Simulation summary

C40 NbSi₂
functional: PET-OMat-S (machine-learned potential)
unit cell volume (9 atoms): 133.3 Å³

cubic ZrSiO₄ (F-43m, no. 216)
functional: PW91
unit cell volume: 574.1 Å³
number of atoms in the cell: 24

tetragonal CuAsS₂ (P-4m2, no. 115)
functional: DFT-PBEsol
unit cell volume: 75.27 Å³
number of formula units Z: 1

orthorhombic MgHf₂N₃ (magnesium hafnium nitride) (Pnma, no. 62)
functional: DFT-r2SCAN
unit cell volume (Z = 4): 268.8 Å³